Q: What does r2SCAN give for SrPd2Hg (Fm-3m)?
A: The conventional cell volume (16 atoms) is 330.9 Å³.